Computed values

We ran r²SCAN+U+rVV10 on TiVBr<sub>6</sub> (P-31m, trigonal) and found that its EFG V<sub>zz</sub> (Ti) is -2.20 ×10²¹ V/m², its η<sub>Q</sub>(Ti) is 0.00, its absolute value of eQV_zz/h at the titanium nucleus is 13.1 MHz, its Ti NQR frequency ν<sub>NQR</sub> (highest line) is 2.81 MHz, its EFG V<sub>zz</sub> (V) is 0.92 ×10²¹ V/m² and its η<sub>Q</sub>(V) is 0.00. We ran r2SCAN meta-GGA on Ba<sub>2</sub>GaGe (P2<sub>1</sub>/m, monoclinic) and found that its mean net atomic charge of Ba from Bader analysis is 1.14 e, its mean net atomic charge of Ga from Bader analysis is -0.85 e and its mean net atomic charge of Ge from Bader analysis is -1.43 e.